YMnCuSi2 (I-4m2); r2SCAN + spin-orbit coupling; orbital moments (spins along c, Cu) 0.004 μB; orbital moments (spins along a, Cu) 0.003 μB
Ni3PtO (Pm-3m, #221); r2SCAN + spin-orbit coupling; orbital moments (spins along c, Pt) 0.012 μB; orbital moments (spins along a, Pt) 0.065 μB
V2NiRh9 (P4/mmm, #123); r2SCAN + spin-orbit coupling; orbital moments (spins along a, Ni) 0.064 μB
V4Co2C (Fd-3m, #227); r2SCAN + spin-orbit coupling; orbital moments (spins along a, Co) 0.056 μB
MnCo2PtN (P4/mmm, #123); r2SCAN + spin-orbit coupling; orbital moments (spins along a, Pt) 0.093 μB; orbital moments (spins along a, N) 0.003 μB
Fe2IrGa (F-43m, #216); r2SCAN + spin-orbit coupling; orbital moments (spins along a, Ir) 0.035 μB; orbital moments (spins along a, Ga) 0.004 μB
CaCoP (P4/nmm, #129); r2SCAN + spin-orbit coupling; orbital moments (spins along a, Co) 0.002 μB
Cr3S4-type FeTi2S4 (C2/m, #12); r2SCAN + spin-orbit coupling; orbital moments (spins along b, Ti) -0.012 μB
Ti2CoNi (P4/mmm, #123); r2SCAN + spin-orbit coupling; orbital moments (spins along c, Ti) -0.005 μB; orbital moments (spins along c, Co) 0.041 μB; orbital moments (spins along a, Ti) -0.004 μB; orbital moments (spins along a, Co) 0.042 μB
W3Mn (Pm-3n); r2SCAN + spin-orbit coupling; orbital moments (spins along a, Mn) 0.066 μB
YMgCo2Ge2 (P-3m1); r2SCAN + spin-orbit coupling; orbital moments (spins along a, Co) 0.058 μB
VFe14Al (Cmmm, #65); r2SCAN + spin-orbit coupling; orbital moments (spins along c, V) -0.025 μB; orbital moments (spins along a, V) -0.026 μB
WMnCo (Imma); r2SCAN + spin-orbit coupling; orbital moments (spins along a, Mn) 0.042 μB
MnCoGe4 (I4/m, #87); r2SCAN + spin-orbit coupling; orbital moments (spins along c, Co) 0.021 μB; orbital moments (spins along a, Co) 0.035 μB
CoPd3 (I4/mmm, #139); r2SCAN + spin-orbit coupling; orbital moments (spins along c, Co) 0.125 μB; orbital moments (spins along a, Co) 0.092 μB
B2 ZrCo (Pm-3m, #221); r2SCAN + spin-orbit coupling; orbital moments (spins along a, Zr) -0.008 μB; orbital moments (spins along a, Co) 0.049 μB